First-principles data

r2SCAN+D3(BJ) gives ZrLi2F6 [P-31m, No. 162] a unit cell volume of 97.15 Å³ and a number of atoms in the cell of 9.
PET-OMat-S (machine-learned potential) gives Zn3MgS3Se [Pm, No. 6] a cell volume V of 174.0 Å³ and a number of formula units Z of 1.
AM05 predicts that InPS [P21/m, No. 11] has a unit cell volume (Z = 2) of 121.9 Å³.
r²SCAN gives AgLaSe2 [P-421m, No. 113] a unit cell volume (8 atoms) of 223.9 Å³.
TM predicts that MnLaGe [P4/nmm, No. 129] has a volume of the conventional unit cell of 124.0 Å³, a number of atoms in the cell of 6 and a volume per atom of 20.67 Å³.
PBE predicts that Mo4FeSe8 [F-43m] has a unit cell volume of 1073 Å³ and a number of formula units Z of 4.
MACE-MPA-0+D3(BJ) (machine-learned potential) predicts that tetradymite-type Sb2SeTe2 has a unit cell volume (hexagonal axes, 15 atoms) of 447.3 Å³ and a volume per atom of 29.82 Å³.
PET-OMAD-S (machine-learned potential) predicts that D03 AlCu3 has a unit cell volume (16 atoms) of 191.9 Å³.
r²SCAN gives zinc-blende MnAs a unit cell volume of 187.2 Å³ and a number of formula units Z of 4.
PET-OMat-S (machine-learned potential) predicts that PtPdRhZr [Pmmm, No. 47] has a unit cell volume of 64.33 Å³ and a number of atoms in the cell of 4.
r2SCAN+rVV10 predicts that C5H5AlBr3N [P21/c, No. 14] has a cell volume (Z = 4) of 955.8 Å³.
GFN1-xTB (tight binding) gives AlB5N6 [P3m1, No. 156] a unit cell volume of 81.15 Å³ and a number of atoms in the cell of 12.
SevenNet-l3i5 (machine-learned potential) gives Ca2TiNbO6 [P4/mmm] a unit cell volume of 125.8 Å³ and a number of atoms in the cell of 10.
r²SCAN predicts that RbLi5Nb6O12 [P-3] has a cell volume V of 270.7 Å³ and a number of atoms in the cell of 24.
PBEsol gives AgBaPO4 [P-42c, No. 112] a unit cell volume (Z = 2) of 269.3 Å³ and a volume per atom of 19.24 Å³.
r²SCAN predicts that CuMg2Sr [Cmcm, No. 63] has a cell volume V (Z = 4) of 404.1 Å³.